1. TiFeBC (space group Cmcm, orthorhombic): r²SCAN density 5.67 g/cm³, signed distance to the hull of all other phases (positive above) 86 meV per atom, atomisation energy per atom 6.37 eV per atom, DOS at the Fermi level 0.29 per eV per atom
2. AlSCl (space group Pca21, orthorhombic): HSE06 calculated minimum direct band gap 5.76 eV
3. PaSi2 (space group I41/amd, tetragonal), no spin: r²SCAN density 8.59 g/cm³, atomisation energy per atom 5.76 eV per atom, DOS at the Fermi level 0.924 per eV per atom
4. TlFeO2 (space group R32, rhombohedral), transition: Néel: r²SCAN fit to orders, mean field mean-field T_N from exchange constants fitted to magnetic orderings 1783 K
5. La2MgMnO6 (space group P21/c, monoclinic): r²SCAN+U volume 11.7 A^3/atom
6. PbThI6 (space group P-31c, trigonal): r²SCAN+rVV10 net magnetic moment μ 0.00 μB/atom
7. BaCd3F8 (space group Pm-3m, cubic): LDA formation energy per atom -2.71 eV per atom
8. Sb2Te3 (space group R-3m, rhombohedral), 2D form, 2 layers: PET-OMat-S+D3(BJ) (machine-learned potential) cleaving energy 0.38 J m-2